RbPaF6 in #67, electrons; r²SCAN + spin-orbit coupling (remark: The electrons are so heavy that they may hop rather than move in bands, which the calculation assumes); max. power factor/τ (T = 300 K) 7.9 ×10¹⁰ W/(m K² s); max. power factor/τ (T = 600 K) 7.4 ×10¹⁰ W/(m K² s); max. power factor/τ (T = 900 K) 6.1 ×10¹⁰ W/(m K² s)
Y2Pt3AuAl4 in #115; r2SCAN; hyperbolic window width 0.00 eV; average interband contribution to Im(ε) in the 800–2500 nm range 37
C10H18CdO9 in C2/c; r²SCAN+rVV10; distance to the convex hull 82 meV/atom; cohesion energy 4.53 eV per atom; ρ_calc 1.95 g/cm^3
YPdPt in Cmcm; r2SCAN; unscreened Drude plasma energy 4.57 eV; lowest unscreened intraband plasma energy over electric-field directions 4.13 eV; lowest volume plasmon energy Ep 11.69 eV; −Re(ε)/Im(ε) at a wavelength of 633 nm 0.05; solar energy absorption of an opaque layer 44 %; visible light transmittance of a 10 nm film 29 %
BaBiNbO6 in #163; r2SCAN; per-atom electron population of the occupied Nb(4d) states 2.5; DOS-weighted average of E − E_VBM over occupied Nb 4d states -2.96 eV; per-atom electron population of the occupied O(2p) states 5.0; DOS-weighted average of E − E_VBM over occupied O 2p states -1.55 eV
CoGeS in #14; HSE06; computed minimum vertical gap between the valence and conduction bands 0.77 eV
TaZr2SiC4 in #156, at p = 4.5 GPa; PET-OMat-S (machine-learned potential); lowest ω_opt(Γ) (< 0 if imaginary) 71.20 cm^-1
Cd4Cu in #139; PBEsol; DOS within ~0.2 eV of EF 0.342 states/eV per atom; elastic stiffness constant C11 71.41 GPa; elastic stiffness constant C12 75.82 GPa; elastic stiffness constant C13 64.52 GPa; elastic stiffness constant C33 69.63 GPa; elastic stiffness constant C44 -13.22 GPa
MgSc3O in Pm-3m; revTPSS; formation energy -1.27 eV per atom
α-ZnP2 in P43212, +3% biaxial strain in the (001) plane; PBEsol; lowest ω_opt(Γ) (< 0 if imaginary) 57.67 cm^-1
SrCuP in P63/mmc; PBEsol; computed energy gap 0.00 eV
NaZnFe2(PO4)3 in #19; r²SCAN+U shifted to the HSE06 gap; static refractive index n(0) 1.72; electronic contribution to the dielectric constant 2.97; 589 nm refractive index 1.76; birefringence in the long-wavelength limit 0.020; birefringence Δn at 589 nm 0.023; Abbe number Vd 25